First-principles data

compound; symmetry; theory; computed whole band gap of the insulating spin [eV]
tetragonal LiN2Pu; I4_1/amd, tetragonal; r2SCAN meta-GGA; 1.67
monoclinic FeIr2O12Sr6; C2/m, monoclinic; r2SCAN+U; 2.60